Cu6Si2O7 (space group P2/c)
functional: DFT (PBEsol)
unit cell volume: 334.8 Å³
number of atoms in the cell: 30

Y15C19 (space group P4/mnc)
functional: DFT (r2SCAN)
unit cell volume: 1035 Å³
number of formula units Z: 2

Sr2BiPO6 (space group Cmc21)
functional: hybrid DFT (HSE06)
unit cell volume: 644.3 Å³
number of formula units Z: 4

ordered CdTe0.5S0.5 (space group R3m)
functional: HSE06+D3
unit cell volume (hexagonal axes): 345.0 Å³
number of atoms in the cell: 12
volume per atom: 28.75 Å³

VTaO4 (space group Cmmm)
functional: MACE-MPA-0 (machine-learned potential)
unit cell volume (Z = 2): 138.6 Å³

CsLiAc2Se4 (space group Cmcm)
functional: r2SCAN+rVV10
unit cell volume: 1066 Å³
number of formula units Z: 4

MoSiC2 (space group P63mc)
functional: DFT (PBE)
unit cell volume: 93.87 Å³
number of formula units Z: 2

Be2O(CN2) (space group P-4m2)
functional: r2SCAN+rVV10
unit cell volume: 49.80 Å³
number of formula units Z: 1

AuIn32As7P24 (space group Cmm2)
functional: r2SCAN+rVV10
unit cell volume: 3342 Å³
number of atoms in the cell: 128

HfVN2 (space group P4/mmm)
functional: DFT (r2SCAN)
unit cell volume: 41.29 Å³
number of formula units Z: 1

NaH2I (space group P21/m)
functional: rev-vdW-DF2
unit cell volume (8 atoms): 194.7 Å³

Ca2Pt2In (space group C2/c)
functional: hybrid DFT (HSE06)
unit cell volume: 457.3 Å³
number of atoms in the cell: 20

InAlAsSb (space group P3m1)
functional: revPBE
unit cell volume: 121.9 Å³
number of formula units Z: 1

L12 Fe3Ga (space group Pm-3m)
functional: DFT (PBEsol)
unit cell volume (Z = 1): 46.63 Å³
volume per atom: 11.66 Å³

Pr3Mg4Tl4 (space group Immm)
functional: DFT (r2SCAN)
unit cell volume (Z = 2): 584.3 Å³

Ca3Ni4Sn4 (space group I-43m)
functional: DFT (r2SCAN)
unit cell volume (Z = 2): 459.8 Å³